Calculated properties

crystal; symmetry; system; measured; method; result
Zr2CoRhAs2; Pm; -; -; r2SCAN; "energy above hull 20 meV/atom; cohesive energy 5.56 eV/atom; density 7.81 g/cm³"
titanium nitride (001) on rock salt-structured sodium fluoride (110); -; -; -; r2SCAN+rVV10; spacing 2.19 Å
CuMg(SeO3)2; C2/m; at 600 K; -; r2SCAN; "median free path (heat carriers) 15 nm; median speed (heat carriers) 2.6 km/s; median lifetime (heat carriers) 5.1 ps"
CsRbKCu3AsP; R3m; 2/2 SL; -; r2SCAN; volume 27.4 Å³ per atom
BiP5; Cmc2_1; -; -; r2SCAN+rVV10; formation energy 0.08 eV per atom
MgCd2As2; P-3m1; -; -; r2SCAN shifted to the HSE06 gap; "refractive index at 589 nm (across c) 4.36; refractive index at 589 nm (along c) 4.74"
AgInS2; Pna21; -; AgInS2 (chalcopyrite, I-42d): refractive index = 2.5; r2SCAN; "electronic permittivity 6.42; ionic permittivity 2.97; refractive index 2.53; birefringence 0.039; reflectance below the gap 0.188; electronic polarisability 15.2 Å³ per formula unit"
Fe3Pt4Zn; Pmmm; -; -; r2SCAN; "plasma frequency 3.13 eV; rms Fermi velocity 3.33 ×10⁵ m/s; resistivity times mean free path 17.6 ×10⁻¹⁶ Ω m²; lowest plasma frequency 2.46 eV; highest plasma frequency 4.12 eV; resistivity times mean free path along best axis 10.7 ×10⁻¹⁶ Ω m²"